Computed values

Q: What does r2SCAN give for hexagonal WSi2 (space group P6222) (+1% uniaxial strain along [1-100], other dimensions held)?
A: The min. optical phonon freq. at Γ (imag. as negative) is 158.0 cm^-1.